Computed values

crystal, symmetry, method, unit cell volume (4 atoms) [Å³]
trigonal LiCoSe2, P-3m1, r²SCAN, 66.40